DFT results

Task: estimate the r²SCAN with HSE06 band edges result for Be on B's site in Sr2B5O9(OH)·H2O (P1) (site 1a at 0.35 0.16 0.42) (remark: further charges may be stable).
Answer: number of singly occupied orbitals in the 0 charge state 1 and number of singly occupied orbitals in the -1 charge state 0.00

Q: What does r²SCAN with HSE06 band edges give for a Mg vacancy (V_Mg) in ordered Mg0.8Cd0.2S (#119) (crystallographic site 4e, x/a = 0, y/b = 0, z/c = 0.4) (remark: further charges may be stable)?
A: The number of singly occupied orbitals in the +4 charge state is 0.00, the number of singly occupied orbitals in the +2 charge state is 0.00, the number of singly occupied orbitals in the -1 charge state is 1 and the number of singly occupied orbitals in the -2 charge state is 0.00.

Task: estimate the r²SCAN with HSE06 band edges result for a Sn self-interstitial (Sn_i) in strontium tin sulfide SrSnS3 (#62) (remark: further charges may be stable).
Answer: number of singly occupied orbitals in the +4 charge state 0.00, number of singly occupied orbitals in the +3 charge state 1, number of singly occupied orbitals in the +2 charge state 0.00, number of singly occupied orbitals in the +1 charge state 1 and number of singly occupied orbitals in the 0 charge state 0.00

Task: estimate the r²SCAN+rVV10 with HSE06 band edges result for an As vacancy (V_As) in magnesium beryllium tin arsenide MgBeSn2As4 (#82).
Answer: number of singly occupied orbitals in the +1 charge state 0.00, number of singly occupied orbitals in the 0 charge state 1 and number of singly occupied orbitals in the -1 charge state 0.00

Task: estimate the r²SCAN with HSE06 band edges result for a Bi-on-Mg antisite (Bi_Mg) in bismuth magnesium vanadium oxide BiMgVO5 (#14) (remark: further charges may be stable).
Answer: number of singly occupied orbitals in the +1 charge state 0.00 and number of singly occupied orbitals in the 0 charge state 1

Q: What does r²SCAN with HSE06 band edges give for Cl on O's site in 2H-YCuO2 (P63/mmc)?
A: The number of singly occupied orbitals in the +1 charge state is 0.00, the number of singly occupied orbitals in the 0 charge state is 1 and the number of singly occupied orbitals in the -1 charge state is 0.00.

Task: estimate the r²SCAN with HSE06 band edges result for a Ti substitutional on Al (Ti_Al) in Al2C3N6 (#167).
Answer: number of singly occupied orbitals in the +1 charge state 0.00 and number of singly occupied orbitals in the 0 charge state 1

Task: estimate the r²SCAN with HSE06 band edges result for a Cl substitutional on O (Cl_O) in schafarzikite-type O4Sb2Zn (8h position, fractional coordinates 0.14, 0.4, 0).
Answer: number of singly occupied orbitals in the +1 charge state 0.00, number of singly occupied orbitals in the 0 charge state 1 and number of singly occupied orbitals in the -1 charge state 0.00

Q: What does r²SCAN+rVV10 with HSE06 band edges give for a W self-interstitial (W_i) in 3R-Se2W (remark: further charges may be stable)?
A: The number of singly occupied orbitals in the +1 charge state is 1 and the number of singly occupied orbitals in the 0 charge state is 0.00.

Task: estimate the r²SCAN+rVV10 with HSE06 band edges result for Nb on Hf's site in HfMo2O8 (P-31c) (site 4f at 1/3 2/3 0.03).
Answer: number of singly occupied orbitals in the +1 charge state 0.00, number of singly occupied orbitals in the 0 charge state 1 and number of singly occupied orbitals in the -1 charge state 2

Q: What does r²SCAN+rVV10 with HSE06 band edges give for a P vacancy (V_P) in AgP2ScSe6 (#163)?
A: The number of singly occupied orbitals in the +1 charge state is 0.00, the number of singly occupied orbitals in the 0 charge state is 1 and the number of singly occupied orbitals in the -1 charge state is 0.00.

Q: What does r²SCAN with HSE06 band edges give for a Li-on-Ca antisite (Li_Ca) in B2CaLi4O6 (#58) (remark: further charges may be stable)?
A: The number of singly occupied orbitals in the 0 charge state is 1 and the number of singly occupied orbitals in the -1 charge state is 0.00.

Q: What does r²SCAN with HSE06 band edges give for a P vacancy (V_P) in AgAlP2S6 (#43)?
A: The number of singly occupied orbitals in the +1 charge state is 0.00, the number of singly occupied orbitals in the 0 charge state is 1 and the number of singly occupied orbitals in the -1 charge state is 0.00.

Q: What does r²SCAN with HSE06 band edges give for a vanadium substitutional on Zr in barium zirconium oxide BaZrO3 (#167)?
A: The number of singly occupied orbitals in the +1 charge state is 0.00, the number of singly occupied orbitals in the 0 charge state is 1, the number of singly occupied orbitals in the -1 charge state is 2 and the number of singly occupied orbitals in the -2 charge state is 3.

Q: What does r²SCAN with HSE06 band edges give for a Mo vacancy (V_Mo) in double perovskite Ba2MgMoO6?
A: The number of singly occupied orbitals in the +4 charge state is 0.00, the number of singly occupied orbitals in the +3 charge state is 1, the number of singly occupied orbitals in the +1 charge state is 1, the number of singly occupied orbitals in the 0 charge state is 0.00 and the number of singly occupied orbitals in the -1 charge state is 1.

Q: What does r²SCAN with HSE06 band edges give for a Mo substitutional on vanadium (Mo_V) in barium vanadium oxide BaV8O21 (#2) (crystallographic site 2i, (x, y, z) = (0.46, 0.18, 0.08)) (remark: further charges may be stable)?
A: The number of singly occupied orbitals in the +1 charge state is 0.00 and the number of singly occupied orbitals in the 0 charge state is 1.